DFT results

We ran rVV10 on N substituting for S (site 2 of 2) in Al2S2ClBr (Cm) (1 in 12) and found that its net spin moment of the cell is 0.993 μB and its largest spin moment on one atom is 0.482 μB.
When a neutral missing potassium atom (VK) in CsKAgSb (Ama2) (supercell of 32 atoms) is calculated with hybrid DFT (HSE06) (remark: doubtful), the net spin moment of the cell is 1 μB.